SbSeCl in P63mc
functional: r2SCAN+D3(BJ)
volume of the conventional unit cell (Z = 2): 167.8 Å³

Rh13Cu3 in Amm2
functional: DFT (r2SCAN)
volume of the conventional unit cell: 429.1 Å³
number of atoms in the cell: 32
volume per atom: 13.41 Å³

AgLa2Y in I-4m2
functional: PET-MAD-S 1.6 (machine-learned potential)
volume of the conventional unit cell: 235.6 Å³
number of atoms in the cell: 8

germanium diphosphide (GeP2) in P-421m
functional: DFT (r2SCAN)
volume of the conventional unit cell (Z = 2): 130.3 Å³